With r²SCAN, we obtain for Pd₂Au (space group C2/c, No. 15) a cell volume V (Z = 4) of 190.7 Å³.
With HSE, we obtain for ordered PbSe₀.₈Te₀.₂ (space group R-3m, No. 166) a volume of the unit cell (hexagonal axes) of 910.7 Å³, a number of atoms in the cell of 30 and a volume per atom of 30.36 Å³.